{"compound": "VWO4", "space_group": "Pna21", "method": "r2SCAN+U", "sizes of spin moments (with spin-orbit coupling, V) [μB]": 1.52, "sizes of spin moments (with spin-orbit coupling, W) [μB]": 0.49, "net spin moment (with spin-orbit coupling) [μB per formula unit]": 2.98}
{"compound": "hexagonal Ge2 La1 Mn6 Sn4", "space_group": "P6/mmm, No. 191", "method": "r²SCAN", "sizes of spin moments (with spin-orbit coupling, Mn) [μB]": 3.76, "sizes of spin moments (with spin-orbit coupling, Ge) [μB]": 0.17, "net spin moment (with spin-orbit coupling) [μB per formula unit]": 21.74}